Within PET-OMAD-S (machine-learned potential), SrMg2InGe [I4mm] is found to have a cell volume V (10 atoms) of 249.4 Å³. Ba8HfZr7O24 [Pm-3m] was studied in r2SCAN0, where its cell volume V equals 584.4 Å³, its number of formula units Z equals 1 and its volume per atom equals 14.61 Å³. Within r2SCAN meta-GGA, In5GaN3Sb3 [P3m1] is found to have a cell volume V (Z = 1) of 259.0 Å³. auric bromide [P2_1/c] was studied in r2SCAN+rVV10, where its cell volume V (Z = 8) equals 950.1 Å³.